Computed values

r²SCAN gives the (0 1 0) facet of Mo2Ni6P3 (space group Pmmn) an adsorption energy of whole H2 in r2SCAN of -0.66 eV. r²SCAN predicts that the (01-11) facet of Ni2GaAlSi (space group P3m1) has an adsorption energy of whole H2 in r2SCAN of -0.13 eV.